MgRuGe in No. 129 was studied in r²SCAN, where its net moment equals 0.00 μB per atom.

Mn3Cr2F12 in No. 148 was studied in r²SCAN+U, where its net moment equals 0.00 μB per atom.

Within r²SCAN, K3Na3(NO2)Br5 in Cm is found to have a net moment of 0.00 μB per atom.

Pb3IBrF4 in No. 107 was studied in r²SCAN+rVV10, where its net moment equals 0.00 μB per atom.

Within HSEsol, CsSrSb in No. 129 is found to have a net moment of 0.00 μB per atom.

magnesium hexafluorostannate in No. 225 was studied in GGA-PBEsol, where its net moment equals 0.00 μB per atom.

magnesium sulfite in No. 148 was studied in HSE06+D3, where its net moment equals 0.00 μB per atom.

Within r²SCAN+rVV10, Cs2RbKI4 in Pmm2 is found to have a net moment of 0.00 μB per atom.

Cs3LaOBr4 in Immm was studied in r²SCAN, where its net moment equals 0.00 μB per atom.

CaRu2Si2 in No. 139 was studied in r²SCAN+rVV10, where its net moment equals 0.00 μB per atom.

delafossite copper indium oxide in No. 166 was studied in r²SCAN, where its net moment equals 0.00 μB per atom.

Ba2Cu2MgS4 in No. 70 was studied in r²SCAN+rVV10, where its net moment equals 0.00 μB per atom.

rubidium tetraiodozincate in No. 11 was studied in r²SCAN+rVV10, where its net moment equals 0.00 μB per atom.

Within r²SCAN+rVV10, K2LiLuCl6 in No. 225 is found to have a net moment of 0.00 μB per atom.

Within r²SCAN, UGeAs in No. 129 is found to have a net moment of 0.00 μB per atom.

Within r²SCAN, Tc2Pd4N in No. 166 is found to have a net moment of 0.00 μB per atom.